{"formula": "Rb₃Sb₂Br₉", "sg": "No. 14", "xc": "r2SCAN+rVV10 shifted to the HSE06 gap", "refractive index at 589 nm (along b)": 2.27, "refractive index at 589 nm (at 56° from a)": 2.28, "refractive index at 589 nm (at 21° from c)": 2.32}
{"formula": "CsUOsO₆", "sg": "No. 74", "xc": "r2SCAN shifted to the HSE06 gap", "refractive index at 589 nm (along a)": 5.76, "refractive index at 589 nm (along b)": 2.61, "refractive index at 589 nm (along c)": 2.85}
{"formula": "TaVPd", "sg": "P4mm", "case": "1 + 1 superlattice", "xc": "r²SCAN", "remark": "doubtful", "refractive index at 589 nm": 3.424}
{"formula": "KLiMn2Si4O12", "sg": "C2/m", "xc": "r2SCAN+U shifted to the HSE06 gap", "refractive index at 589 nm (at 32° from a)": 1.62, "refractive index at 589 nm (at 24° from c)": 1.73, "refractive index at 589 nm (along b)": 1.77, "experimental value": "refractive index 1.687 (norrishite 1M, single crystal, at 589 nm, middle principal value)"}